TiMoCo$_4$Ag$_2$ (P$\bar{4}$m2, #115)
functional: TM
remark: doubtful: it includes the strain energy of another functional's geometry
formation energy: 0.3 eV per atom

Ba3V2S7 (P63)
functional: r²SCAN+rVV10
phonon cut-off frequency ν$_{max}$: 517 cm^-1
zone-center wavenumber ν$_{LO}$ of the highest longitudinal mode: 511 cm^-1
first moment of the normalized phonon density of states: 192 cm^-1
Debye temp. (from avg. phonon frequency): 369 K
widest phononic band gap: 96 cm^-1
ZPVE: 35.7 meV/atom

Nb$_2$Co$_3$Zn (P6$_3$/mmc, #194)
functional: r²SCAN+SOC
anisotropy constant K: -1.59 MJ/m³
E$_{MCA}$: -0.27 meV per magnetic atom
spin magnetisation: 0.93 T

VCrCo$_2$ (P4/mmm, #123)
functional: r2SCAN
mean local plus induced spin moment per Cr atom: 2.26 μ_B
mean local plus induced spin moment per Co atom: 1.28 μ_B

CaLa2CoO6 (P21/c)
functional: r²SCAN+U
effective DOS N$_v$ (T = 300 K): 1.4e+20 cm^-3
E(VB) − E(VB−1) in the spin channel of the valence-band maximum: 0.02 eV
magnitude of the VBM offset between spin channels: 0.21 eV

BiSnCl$_5$ (P2$_1$/c, #14)
functional: r²SCAN+rVV10
average volume per atom: 26 Å³ per atom

InTi$_4$Te$_8$ (R3m, #160)
functional: r²SCAN+rVV10 shifted to the HSE06 gap
calculated absorption onset relative to the band gap: 0.10 eV
direct absorption onset at α = 10 μm⁻¹: 0.93 eV
α$_{direct}$ at λ = 589 nm: 31 per μm
ideal solar conversion efficiency of a 0.5 micron thick PV cell without phonon-assisted absorption: 20.5 %

TaW$_7$ (Im$\bar{3}$m, #229), dilute-limit Si incorporation
functional: r2SCAN
remark: it replaces W
solution enthalpy at the solid solubility limit: 1.60 eV
volume change: -2.9 Å³ per solute atom

Ni2InTe (Pbcm)
functional: PBEsol+DMFT
largest long-lived d-shell local moment in the paramagnetic state: 0.098 μ_B
largest unscreened (instantaneous) d-shell local moment: 0.967 μ_B
quasiparticle mass enhancement factor m*/m$_b$: 1.325

CsCl-type YCu, (110) surface plane
functional: r2SCAN
work function: 3.3 eV

PbCuTe$_2$O$_7$ (Pbcm, #57)
functional: r2SCAN
effective mass of holes in the a direction: 1.6 m_0
c-axis hole effective mass: 13 m_0

MgSn$_2$Bi$_2$ (Cmc2$_1$, #36), lattice fixed to that of MgSn$_2$Sb$_2$
functional: r2SCAN
DOS near E$_F$ (about ±0.2 eV): 0.296 states/eV per atom